Within r2SCAN, Ti2MoAlN2 [Imm2] is found to have a longest distance from Ti to its first shell of neighbours of 2.112 Å.